Computed values

hexagonal Sr-Pd-Ag compound SrPdAg$_4$ in P$\bar{6}$m2, (10$\bar{1}$0) in-plane biaxial strain of -2%; DFT (r2SCAN) (remark: without LO-TO splitting); highest zone-center phonon frequency 211 cm⁻¹
cubic barium difluoride in Fm$\bar{3}$m; optB86b-vdW; elastic constant C33 91.8 GPa; elastic constant C44 24.5 GPa; elastic constant C66 24.5 GPa [observed: C44 26.44 GPa (cubic, single crystal, 195 K)]
monoclinic silver indium aluminum telluride (AgInAl$_4$Te$_8$) in C2, (001) slab, Te-terminated, with AgAl beneath, from the bulk band edges; r²SCAN+rVV10; surface ionization energy 5.91 eV
P63/mmc Ti(10-10) on P63/mmc BaNiO3(10-10); r²SCAN+rVV10; shortest distance across 1.84 Å; interface dipole 1.52 eV
tetragonal Co-Au-In compound Co$_2$AuIn in P4/mmm; MACE-MPA-0 (machine-learned potential); formation energy 0.18 eV per atom
Na3CeY3Se8 in R-3m; r²SCAN+rVV10; calculated least direct gap 1.17 eV
hexagonal Zr$_5$BBi$_3$ in P6$_3$/mcm; DFT (r2SCAN); shear modulus 63.6 GPa; Young's modulus 160 GPa; Poisson ratio 0.25; density 9.48 g/cm³; hydrostatic bulk modulus 108 GPa; universal anisotropy index 0.02
Li2ThTe3 in C2/m; r²SCAN+rVV10; mean electron effective mass 0.59 electron masses
Mn3Pd12Sb in P4/mmm; DFT (r2SCAN); shear modulus 56.3 GPa; Young's modulus 151 GPa; Poisson ratio 0.35; density 10.7 g/cm³; hydrostatic bulk modulus 163 GPa; universal anisotropy index 0.89
TaPSe in Immm; DFT-PBEsol; formation energy -0.75 eV per atom
monoclinic zinc niobium vanadium oxide (ZnNbVO$_6$) in Cm, +2% axial strain in the [100] direction; PET-OMat-S (machine-learned potential); energy relative to the unstrained cell 1.627 meV/atom; uniaxial stress, positive in tension 2.099 GPa
hexagonal Fe-Ru compound FeRu in P6$_3$/mmc, (10$\bar{1}$1) slab; DFT (r2SCAN); work function 4.60 eV